First-principles data

Q: What does GFN1-xTB (tight binding) give for ZrPt₂Se₆ (space group P3̄m1) (remark: doubtful: it relaxed to a cell whose proportions differ from the given one's by over 8%)?
A: The volume of the conventional unit cell (9 atoms) is 182.2 Å³ and the volume per atom is 20.25 Å³.

Q: What does HISS+SOC give for BaCa (space group Fd3̄m)?
A: The unit cell volume is 864.0 Å³ and the number of formula units Z is 8.

Q: What does DFT-r2SCAN give for Y₃Ni₁₉B₁₀ (space group C2/m)?
A: The volume of the unit cell is 649.0 Å³ and the number of atoms in the cell is 64.

Q: What does optB88-vdW give for YAu2 (space group I4/mmm)?
A: The volume of the conventional unit cell is 126.6 Å³ and the number of formula units Z is 2.

Task: estimate the DFT-PBEsol result for NaFeO₂ (space group P2/c).
Answer: unit cell volume (8 atoms) 82.84 Å³

Q: What does DFT-r2SCAN give for NaTcO(AsO₄) (space group C2/c)?
A: The unit cell volume is 392.3 Å³, the number of formula units Z is 4 and the volume per atom is 12.26 Å³.

Q: What does DFT-HSE06 give for HfV₁₀O₂₇ (space group P1)?
A: The volume of the conventional unit cell (Z = 1) is 769.5 Å³.

Q: What does PET-OMat-S (machine-learned potential) give for SbBP₂ (space group P3m1)?
A: The conventional cell volume is 76.05 Å³, the number of atoms in the cell is 4 and the volume per atom is 19.01 Å³.

Task: estimate the PET-OMAD-S (machine-learned potential) result for CuLu3Sb2Te2 (space group P-4m2).
Answer: unit cell volume (8 atoms) 278.9 Å³

Q: What does DFT-r2SCAN give for KAlTe₂ (space group C2/c)?
A: The unit cell volume is 595.9 Å³, the number of atoms in the cell is 16 and the volume per atom is 37.25 Å³.

Q: What does r2SCAN+U give for Fe4O3F5 (space group Cmcm)?
A: The volume of the conventional unit cell is 540.5 Å³ and the number of atoms in the cell is 48.

Q: What does DFT-HSE06 give for fergusonite LuTaO₄ (space group C2/c)?
A: The cell volume V is 287.0 Å³ and the number of formula units Z is 4.

Task: estimate the DFT-r2SCAN result for Ta₂FeGe₆ (space group Immm).
Answer: cell volume V 279.0 Å³ and number of atoms in the cell 18

Q: What does HSEsol give for BaSr(CN₂)₂ (space group R3̄m)?
A: The cell volume (hexagonal axes) is 439.4 Å³, the number of atoms in the cell is 24 and the volume per atom is 18.31 Å³.

Q: What does SevenNet-l3i5 (machine-learned potential) give for Ca₃Zn₅Ru₂O₁₂ (space group R32)?
A: The cell volume (hexagonal axes) is 802.0 Å³ and the number of atoms in the cell is 66.

Q: What does DFT-r2SCAN give for Gd₄Te₇ (space group Pban)?
A: The volume of the conventional unit cell is 677.6 Å³ and the number of atoms in the cell is 22.